Computed values

With GGA-PBEsol, we obtain for Cd3HgS4 (space group No. 38) a unit cell volume of 399.7 Å³ and a number of formula units Z of 2. With vdW-DF3-opt2, we obtain for Zn2SiTe4 (space group No. 82) a cell volume of 408.9 Å³, a number of atoms in the cell of 14 and a volume per atom of 29.21 Å³. With MACE-MPA-0 (machine-learned potential), we obtain for MoCr4 (space group No. 87) a conventional cell volume (Z = 2) of 127.4 Å³. Calculations on CdI2-type HfSe2 with DFT-LDA yield a cell volume V of 70.85 Å³, a number of atoms in the cell of 3 and a volume per atom of 23.62 Å³. Calculations on TiPd7I (space group No. 2) with r²SCAN+rVV10 yield a cell volume of 614.9 Å³, a number of formula units Z of 4 and a volume per atom of 17.08 Å³. Calculations on rutile GeO2 with r²SCAN yield a unit-cell volume (Z = 2) of 56.49 Å³. With r²SCAN, we obtain for BaLaAlO4 (space group I4mm) a conventional cell volume (Z = 2) of 189.8 Å³ and a volume per atom of 13.56 Å³. Calculations on Rh11PdNi2B6 (space group No. 8) with GGA-PBE yield a volume of the unit cell (40 atoms) of 460.0 Å³ and a volume per atom of 11.50 Å³. With GGA-PBEsol, we obtain for HfSiO4 (space group No. 22) a unit cell volume of 885.3 Å³ and a number of formula units Z of 8. Calculations on BaCa2ScTi2O9 (space group No. 164) with SevenNet-0 (machine-learned potential) yield a unit cell volume of 192.9 Å³ and a number of formula units Z of 1. Calculations on SnTeSe (space group Pmn21) with r²SCAN+rVV10 yield a unit cell volume (Z = 4) of 353.4 Å³. With GGA-PBEsol, we obtain for ordered Au2AgZn0.5Cd0.5 (space group No. 139) a cell volume V of 268.6 Å³ and a number of atoms in the cell of 16. With GGA-PBEsol, we obtain for MnFeP2 (space group No. 8) a cell volume (32 atoms) of 350.9 Å³ and a volume per atom of 10.97 Å³. With HSE, we obtain for La2Ni3Pd2Au2 (space group Fmm2) a unit-cell volume of 636.2 Å³ and a number of formula units Z of 4. With r²SCAN, we obtain for Ca3ZnO (space group No. 221) a cell volume V of 110.8 Å³, a number of atoms in the cell of 5 and a volume per atom of 22.16 Å³. Calculations on Na3Co2O6 (space group No. 43) with r²SCAN yield a volume of the conventional unit cell of 916.1 Å³, a number of atoms in the cell of 88 and a volume per atom of 10.41 Å³. Calculations on HfFeIr2 (space group No. 123) with GGA-PBEsol yield a unit-cell volume (4 atoms) of 58.07 Å³ and a volume per atom of 14.52 Å³. With SevenNet-0 (machine-learned potential), we obtain for Sr2TaNbN2O4 (space group P4cc) a volume of the conventional unit cell of 270.8 Å³, a number of formula units Z of 2 and a volume per atom of 13.54 Å³. With HSEsol, we obtain for La4Mg3Ga (space group No. 166) a unit cell volume (hexagonal axes, 24 atoms) of 699.2 Å³. With r²SCAN, we obtain for PtCu3 (space group No. 187) a unit cell volume of 50.91 Å³, a number of formula units Z of 1 and a volume per atom of 12.73 Å³. Calculations on Mn5Fe2Ni7 (space group No. 123) with GGA-PBEsol yield a unit-cell volume of 162.2 Å³, a number of atoms in the cell of 14 and a volume per atom of 11.59 Å³. Calculations on HfNb2C2 (space group No. 12) with optB88-vdW yield a cell volume V (10 atoms) of 140.0 Å³. With PET-OMat-S (machine-learned potential), we obtain for BaZn2Bi2 (space group No. 139) a unit cell volume (10 atoms) of 293.2 Å³. Calculations on Hf6NiAs2 (space group No. 189) with GGA-PBEsol yield a unit cell volume of 164.5 Å³ and a number of formula units Z of 1.